{"formula": "monoclinic Li5BiO5", "sg": "No. 12", "xc": "r²SCAN shifted to the HSE06 gap", "b-axis refractive index at 589 nm": 1.91, "refractive index along the a axis at 589 nm": 1.91, "index of refraction at 589 nm for light polarized perpendicular to the ab-plane": 1.93}
{"formula": "triclinic Cu2Fe5(PO4)6", "sg": "No. 2", "xc": "r²SCAN+U shifted to the HSE06 gap", "index of refraction at 589 nm for light polarized 40° from the c-axis": 1.79, "n(589 nm, E nearly ⊥ ac)": 1.95, "n (λ = 589 nm, E at 22° to a)": 2.01}
{"formula": "monoclinic PdTaF6", "sg": "No. 12", "xc": "r²SCAN+rVV10 shifted to the HSE06 gap", "n (λ = 589 nm, E at 9° to a)": 1.63, "refractive index at 589 nm nearly normal to the ab plane": 1.65, "b-axis refractive index at 589 nm": 1.66}
{"formula": "triclinic C11H14O3", "sg": "No. 1", "xc": "r²SCAN+rVV10 shifted to the HSE06 gap", "n(589 nm) at 53° from the b axis": 1.62, "n(589 nm) at 44° from the b axis": 1.67, "index of refraction at 589 nm for light polarized 42° from the c-axis": 1.70}
{"formula": "rhombohedral K3Ru2O6", "sg": "No. 146", "xc": "r²SCAN shifted to the HSE06 gap", "ordinary-ray index of refraction at a wavelength of 589 nm": 2.00, "refractive index at 589 nm for light polarized along c": 2.62}
{"formula": "C15H16O4S", "sg": "P-1", "xc": "r²SCAN+rVV10 shifted to the HSE06 gap", "n(589 nm) at 54° from the b axis": 1.59, "n (λ = 589 nm, E at 35° to a)": 1.86, "index of refraction at 589 nm for light polarized 21° from the c-axis": 1.89}
{"formula": "monoclinic CsEuTaS4", "sg": "No. 11", "xc": "r²SCAN+rVV10 shifted to the HSE06 gap", "index of refraction at 589 nm for light polarized perpendicular to the ab-plane": 2.23, "b-axis refractive index at 589 nm": 2.43, "refractive index along the a axis at 589 nm": 2.55}
{"formula": "orthorhombic CdPa2O6", "sg": "No. 71", "xc": "r²SCAN shifted to the HSE06 gap", "refractive index along the a axis at 589 nm": 2.27, "b-axis refractive index at 589 nm": 2.27, "refractive index at 589 nm for light polarized along c": 2.33}
{"formula": "monoclinic SrSe3", "sg": "No. 4", "xc": "r²SCAN+rVV10 shifted to the HSE06 gap", "refractive index at 589 nm normal to the bc plane": 3.38, "b-axis refractive index at 589 nm": 4.72, "refractive index at 589 nm for light polarized along c": 5.78}
{"formula": "monoclinic BaLaReN4", "sg": "No. 11", "xc": "r²SCAN shifted to the HSE06 gap", "b-axis refractive index at 589 nm": 2.44, "refractive index at 589 nm nearly normal to the ab plane": 2.44, "n (λ = 589 nm, E at 5° to a)": 2.54}
{"formula": "rhombohedral Rb2K2ZnP2", "sg": "No. 166", "xc": "r²SCAN+rVV10 shifted to the HSE06 gap", "ordinary-ray index of refraction at a wavelength of 589 nm": 2.28, "refractive index at 589 nm for light polarized along c": 3.00}
{"formula": "BaY2S4", "sg": "Pnma", "xc": "r²SCAN+rVV10 shifted to the HSE06 gap", "refractive index along the a axis at 589 nm": 2.42, "b-axis refractive index at 589 nm": 2.47, "refractive index at 589 nm for light polarized along c": 2.46}
{"formula": "rhombohedral FrPd2S3", "sg": "No. 166", "xc": "r²SCAN+rVV10 shifted to the HSE06 gap", "ordinary-ray index of refraction at a wavelength of 589 nm": 4.51, "refractive index at 589 nm for light polarized along c": 2.86}
{"formula": "tetragonal Sr2CaCu2O4Cl2", "sg": "No. 139", "xc": "r²SCAN shifted to the HSE06 gap", "ordinary-ray index of refraction at a wavelength of 589 nm": 2.44, "refractive index at 589 nm for light polarized along c": 1.87}
{"formula": "ZnNiPdF6", "sg": "P-31c", "xc": "r²SCAN+U shifted to the HSE06 gap", "ordinary-ray index of refraction at a wavelength of 589 nm": 1.65, "refractive index at 589 nm for light polarized along c": 1.64}
{"formula": "triclinic CoFeV4O12", "sg": "No. 1", "xc": "r²SCAN+U shifted to the HSE06 gap", "index of refraction at 589 nm for light polarized 30° from the c-axis": 2.14, "n (λ = 589 nm, E at 35° to a)": 2.20, "n(589 nm) at 38° from the b axis": 2.33}